Simulation summary

[r²SCAN+rVV10] Fe3CrC2O4F12 (Cm, No. 8): energy gain of the lowest magnetic state found (collinear or noncollinear) over the trial's own order = 4.4 meV per magnetic atom, energy gain of noncollinear order at fixed geometry = 4.4 meV per magnetic atom, angle between moments on the nearest non-collinearly aligned neighbours = 70 °, E(lowest collinear) − E(noncollinear) = 3.7 meV per magnetic atom, noncoplanar stabilization energy relative to the most stable coplanar or collinear spin configuration = 0.0 meV per magnetic atom, energy gain of the most stable spin configuration, collinear or otherwise, over ferromagnetic alignment = 80 meV per magnetic atom